DFT results

The (100) surface of ZrFeSb (space group F-43m) was studied in r2SCAN, where its surface formation energy equals 1.56 J/m².
the Ru$_{2}$AlSn(111) surface (space group Fm$\bar{3}$m, no. 225) (top layer half a layer of Sn, then Ru) was studied in r2SCAN, where its surface formation energy equals 2.35 J/m².